First-principles data

At the DFT (r2SCAN) level, Chevrel-phase LaMo6Se8 shows a modulus of hydrostatic compression of 69.0 GPa.
At the DFT (r2SCAN) level, barium lanthanum scandium oxide (BaLa2ScO5) (Immm) shows a modulus of hydrostatic compression of 120 GPa.
According to DFT (r2SCAN), NbVC2 (R-3m) has a modulus of hydrostatic compression of 280 GPa.
At the DFT (r2SCAN) level, CuInZrTe2S (Cmcm) shows a modulus of hydrostatic compression of 35.0 GPa.